Task: estimate the r2SCAN+rVV10 result for the (0001) surface of 1T-PtS2 (space group P-3m1) (ending in S over Pt).
Answer: outer atoms move out from slab middle (S) 0.04 Å

Task: estimate the r2SCAN shifted to the HSE06 gap result for thallium metavanadate (TlVO3) (space group Pbcm).
Answer: refractive index at long wavelengths 2.14, electronic permittivity 4.56, refractive index at 589 nm 2.21, birefringence at long wavelengths 0.177, birefringence at 589 nm 0.194 and Abbe number 20

Task: estimate the r2SCAN result for weberite lead antimonate (space group Ima2).
Answer: elastic constant (C44) 59.5 GPa, elastic constant (C55) 91.2 GPa and elastic constant (C66) 79.7 GPa

Task: estimate the r2SCAN+U result for V2FeCuO7 (space group C2).
Answer: electron effective mass 8.50 electron masses